MgZnSe2 (Pmc21) by r2SCAN and r2SCAN+rVV10 (remark: signs depend on the cell's orientation) → r33 -1.01 pm/V, r42 0.59 pm/V, r23 0.55 pm/V, r13 0.54 pm/V, r51 0.46 pm/V
RbAg3Cd(CN)6 (P312) by r2SCAN (remark: signs depend on the cell's orientation) → r22 -0.41 pm/V, r41 0.10 pm/V
ScGa7N8 (Cm) by r2SCAN (remark: signs depend on the cell's orientation) → r42 -0.69 pm/V, r23 -0.69 pm/V, r33 0.67 pm/V, r53 0.40 pm/V, r62 0.36 pm/V, r31 0.28 pm/V
BeO2Zn (I-42d, #122) by r2SCAN (remark: signs depend on the cell's orientation) → r63 1.23 pm/V, r41 1.14 pm/V
half-Heusler PtSnTi by r2SCAN (remark: signs depend on the cell's orientation) → r41 -1.36 pm/V
monoclinic Bi4O12Ti3 by r2SCAN (remark: signs depend on the cell's orientation) → r33 -14.9 pm/V, r23 -8.36 pm/V, r13 -4.78 pm/V, r42 -3.57 pm/V, r51 3.04 pm/V, r62 1.95 pm/V
Cd4STe3 (Pmm2, #25) by r2SCAN and r2SCAN+rVV10 (remark: signs depend on the cell's orientation) → r42 4.95 pm/V, r23 4.60 pm/V, r51 -4.46 pm/V, r13 -4.45 pm/V, r33 0.10 pm/V
Mg2CdSe3 (Cc) by r2SCAN and r2SCAN+rVV10 (remark: signs depend on the cell's orientation) → r51 -0.94 pm/V, r13 -0.83 pm/V, r31 -0.10 pm/V, r53 0.04 pm/V